Simulation summary

With vdW-DF-C09, we obtain for AuSbSn (P4/nmm) a cell volume V of 148.1 Å³ and a number of atoms in the cell of 6.

Calculations on YLuAl6O12 (P1) with SevenNet-l3i5 (machine-learned potential) yield a cell volume (20 atoms) of 224.5 Å³.

With r2SCAN meta-GGA, we obtain for Si (C2/m) a unit cell volume of 258.8 Å³ and a number of atoms in the cell of 12.

With DFT (PBE), we obtain for ScBN2 (C2/m) a unit cell volume of 227.6 Å³ and a number of atoms in the cell of 24.

With r²SCAN+D3, we obtain for Ag$_2$Y (I4/mmm) a volume of the unit cell of 124.6 Å³, a number of atoms in the cell of 6 and a volume per atom of 20.77 Å³.

Calculations on β-W-type InNb$_3$ with TPSS yield a conventional cell volume of 150.0 Å³ and a number of atoms in the cell of 8.

Calculations on ordered W$_{0.5}$Mo$_{0.5}$O$_3$ (P4cc) with DFT (PBEsol) yield a unit-cell volume of 214.7 Å³ and a number of atoms in the cell of 16.

Calculations on Br$_2$Cl$_2$GeNa$_2$ (Cmmm) with PET-OMat-S (machine-learned potential) yield a volume of the conventional unit cell of 393.6 Å³ and a number of formula units Z of 2.

With r2SCAN meta-GGA, we obtain for C$_5$Hf$_3$MoV (Cm) a volume of the unit cell (20 atoms) of 226.3 Å³.

Calculations on CsF$_6$LiTh (P312) with r2SCAN meta-GGA yield a unit cell volume (9 atoms) of 187.4 Å³.

With DFT (PBEsol), we obtain for HgSe$_4$SiZn (I$\bar{4}$) a conventional cell volume of 339.6 Å³ and a number of formula units Z of 2.

With DFT (PBEsol), we obtain for SSeSn$_2$ (Pmm2) a volume of the unit cell of 100.9 Å³, a number of formula units Z of 1 and a volume per atom of 25.22 Å³.

Calculations on AgBaGe (P6$_3$/mmc) with DFT (PBE) yield a conventional cell volume (6 atoms) of 176.6 Å³.

With DFT-LDA, we obtain for anti-Ruddlesden–Popper Bi$_2$Ca$_4$O a unit cell volume (14 atoms) of 348.1 Å³.

Calculations on ordered Sn$_{0.5}$Si$_{0.5}$O$_2$ (C2) with MACE-MPA-0 (machine-learned potential) yield a volume of the conventional unit cell (24 atoms) of 454.6 Å³.

Calculations on SnSi2N4 (P21/m) with DFT (PBEsol) yield a unit cell volume of 172.6 Å³ and a number of formula units Z of 2.

With r2SCAN meta-GGA, we obtain for filled skutterudite Fe$_4$P$_{12}$Y a unit cell volume (Z = 2) of 466.8 Å³.

With r2SCAN meta-GGA, we obtain for Nb5Cr (Cmmm) a volume of the conventional unit cell of 203.6 Å³, a number of atoms in the cell of 12 and a volume per atom of 16.96 Å³.

Calculations on CaS$_3$Sr$_2$ (P$\bar{3}$m1) with r2SCAN meta-GGA yield a unit cell volume of 156.3 Å³ and a number of formula units Z of 1.

Calculations on Co$_2$FeMn (P4/mmm) with vdW-DF2 yield a cell volume of 49.51 Å³ and a number of formula units Z of 1.

With EAM (force field), we obtain for CoCu$_4$Ni$_3$ (P4mm) a unit cell volume (8 atoms) of 91.24 Å³ and a volume per atom of 11.40 Å³.

With r2SCAN meta-GGA, we obtain for CuLaN$_2$Zr (Pm) a volume of the conventional unit cell of 1144 Å³ and a number of atoms in the cell of 80.

Calculations on BiCa$_2$O$_6$Os (R$\bar{3}$) with DFT (PBEsol) (remark: doubtful: the cell isn't fully relaxed) yield a unit-cell volume (hexagonal axes) of 404.9 Å³ and a number of atoms in the cell of 30.

With r²SCAN+SOC, we obtain for Br$_6$K$_2$LaRb (R3) a unit cell volume (hexagonal axes) of 1253 Å³ and a number of formula units Z of 3.